According to r2SCAN, SrRuCuGe2 (space group I-4m2) has a number of electrons in occupied 4d states per Ru atom of 7.6, an E_F-referenced center of mass of the occupied Ru 4d partial DOS of -2.40 eV, a number of electrons in occupied 3d states per Cu atom of 9.7, an E_F-referenced center of mass of the occupied Cu 3d partial DOS of -3.67 eV, a number of electrons in occupied 4s states per Ge atom of 1.5 and an E_F-referenced center of mass of the occupied Ge 4s partial DOS of -9.00 eV. At the r2SCAN level, Sr2IrCuC (space group P4/mmm) shows an unscreened Drude ħω_p of 4.26 eV, a minimum principal-axis bare plasma energy ħω_p,min of 2.13 eV, a position of the lowest plasmon resonance of 8.47 eV, a −ε_1/ε_2 at 633 nm of 0.05, a solar-weighted absorptance of an optically thick sample of 49 % and a fraction of daylight transmitted by a 10-nm-thick film of 37 %. According to r2SCAN, PdAu5Zn2 (space group Pbam) has a g(E_F) of 0.35 per eV per atom. At the r2SCAN level, CaPt5As (space group P4/mmm) shows a cell volume per atom of 17 Å³/atom. At the r2SCAN level, the YSc3Ni4 (11-20) surface (space group R-3m) (no spin) shows a surface energy γ of 1.4 J/m2. At the r2SCAN+rVV10 level, a cubic Mg2Sn(111)/cubic CsPbCl3(100) stack shows a work of separation of 0.75 J/m2, a d_min (film–substrate) of 2.39 angstrom and an interface dipole of -0.52 eV. According to HSEsol, WO3 (space group P3) has a calculated bandgap energy of 3.0 eV. Experiment gives WO3 (P21/c) a band gap of 2.62 eV. According to r2SCAN, CaHfO3 (space group Imma) has a Pugh's ductility index (B/G) of 1.76, a speed of sound (longitudinal) of 6.67 km/s, a sound velocity v_T (shear mode) of 3.79 km/s, a mean sound velocity v_m of 4.22 km/s, a Debye temperature (Θ_D) of 536 K and a minimum lattice thermal conductivity of 1.4 W m-1 K-1. According to r2SCAN, Sr5Zn2Sn (space group I4/mcm) has a log-log slope of magnetic moment versus volume of -1.95 and a B of 25.3 GPa. At the HSE06 level, a selenium-on-zinc antisite defect in CdZnSe2 (space group Pmn21) shows a (2+/+) double donor level above the valence band of 0.01 eV, a (2+/+) double donor level below the conduction band of 1.84 eV, a (+/0) donor level above the valence band of 0.29 eV, a (+/0) donor level below the conduction band of 1.56 eV, a (0/2-) transition level above the valence band of 1.53 eV and a (0/2-) transition level below the conduction band of 0.32 eV. According to r2SCAN+U, Na2FeH2F8 (space group C2/m) has an electron effective mass m_e* at 17° from the (001) normal of 4.1 m0 and a b-axis electron effective mass of 9.8 m0. According to r2SCAN+U, MgGaMoO4 (space group Imma) (at 300 K) has an a-axis lattice thermal conductivity of a single 100 nm grain of 13 W m-1 K-1, a lattice thermal conductivity along the b axis within a single 100 nm grain of 14 W m-1 K-1 and a κ_L along c in a single 100 nm grain of 12 W m-1 K-1. According to r2SCAN+rVV10, RbRhNpSe3 (space group P21/m) has a DOS at the Fermi level (SOC included) of 0.36 per eV per atom. According to optB88-vdW, AuSi (space group P63/mmc) has a K_0 of 100 GPa. At the r2SCAN shifted to the HSE06 gap level, KNa2Zn2F7 (space group I4/mmm) shows a threshold energy for direct absorption of 1 per micrometer of 7.49 eV, a calculated onset–gap separation (E_onset − E_gap) of 1.05 eV, a threshold energy for direct absorption of 10 per micrometer of 8.34 eV, an absorption coefficient at 589 nm from direct transitions of 0.00 per μm and a theoretical maximum power conversion efficiency of a 0.5 μm thick solar cell from direct absorption of 0.0 %. According to r2SCAN+U+rVV10, KPb2MnBr8 (space group P2/m) has a principal component of the electric field gradient at the manganese site of 1.69 ×10²¹ V/m², a η_Q(Mn) of 0.30, a magnitude of the Mn quadrupole coupling constant of 13.5 MHz and a frequency of the uppermost Mn NQR line of 3.98 MHz.